First-principles data

Compound; Space group; Method; Remark; Result
Ag2 Co1 Cu1; P-6m2, #187; GGA-PBE; another spin order may be lower; net magnetic moment per formula unit 1.73 μB
Au1 K2; Pnma, #62; r²SCAN; -; total spin moment 0.00 μB per formula unit
Ba4FeO5; Pmmm; r²SCAN+U+rVV10; -; net moment 0.00 μB/formula unit
Co1 O10 P2 Ti2; P21/c, #14; r²SCAN+U; the magnetic order is undecided; magnetic moment 3.0 μB per formula unit
Ni7 Pt1; Fm-3m, #225; r²SCAN; -; net magnetic moment 5.58 μB/formula unit
Ge16 Ni47 Si1; I4/mmm, #139; r²SCAN; -; magnetic moment per formula unit 0.00 μB
Co3 Ni4; C2/m, #12; r²SCAN; another spin order may be lower; magnetic moment 8.40 μB per formula unit
Hg1 Na2 O2; I4/mmm, #139; HSE; -; net moment per formula unit 0.00 μB
OF (oxygen monofluoride); C2/c, #15; r²SCAN+rVV10; -; total magnetic moment per formula unit 0.00 μB
Na2ZnAlF7 weberite; -; r²SCAN; -; magnetic moment per formula unit 0.00 μB
rutile-type ruthenium dioxide; -; r²SCAN; -; magnetic moment 0.00 μB per formula unit
Ga1 Hf1 Mn1; P63/mmc, #194; r²SCAN; -; magnetic moment per formula unit 0.00 μB